First-principles data

r²SCAN+U+rVV10 run on NiBrCl (space group Pmn2_1) finished: energy of formation = -0.85 eV per atom
r²SCAN run on lanthanum iron germanide (LaFeGe) (space group I4_1md) (remark: not the ground state) finished: energy of formation = -0.41 eV per atom